First-principles data

Compound  Space group  System  Functional  Result
Ti4Ta2Sn3C3  C2/c  -  r2SCAN meta-GGA  density of states at the Fermi level 0.49 per eV per atom
TaNbC  Pnma  -  r2SCAN meta-GGA  unscreened free-carrier plasma energy ħω_p 2.55 eV; lowest principal unscreened plasma frequency 2.36 eV; lowest plasmon excitation energy 21.32 eV; total solar absorptance of an opaque surface 45 %; luminous transmittance of a 10 nm thick film 21 %; energy width ΔE of the hyperbolic window 0.00 eV
V4OF11  P-1  -  r2SCAN+U  cell volume per atom 12.5 A^3/atom
rhombohedral GaMoF6  R-3, No. 148  600 K  r2SCAN+U  50% quantile of the κL-weighted phonon frequency distribution for a 100 nm grain size 71 cm-1; 90% quantile of the κL-weighted phonon frequency distribution for a 100 nm grain size 203 cm-1
tetragonal MgBeSe2  I-42d, No. 122  -  diffusion Monte Carlo on cohesion (with LDA's fixed nodes)  DMC cohesive energy 3.72 eV/atom
cubic Pd3Sn2S2  I2_13, No. 199  -  r2SCAN meta-GGA  N_4d(EF) of Pd in states/(eV·Pd atom) 0.26; N_5s(EF) of Sn in states/(eV·Sn atom) 0.22; N_5p(EF) of Sn in states/(eV·Sn atom) 0.24; N_3p(EF) of S in states/(eV·S atom) 0.28
tetragonal HoCoC (101)  P4_2/mmc, No. 131  -  PET-MAD  adsorption energy of intact CH4 from a machine-learned potential, with geometries optimized by the same potential -0.48 eV
AgAl3P2Se2  P-4m2  -  DFT (PBEsol)  CBM effective mass 0.39 m₀